First-principles data

crystal	system	method	remark	midgap formation energy [eV]
orthorhombic lanthanum rhodium oxide	hafnium substitutional on lanthanum, growth conditions giving the lowest defect formation energy	r2SCAN with HSE06 band edges	further charges may be stable	1.02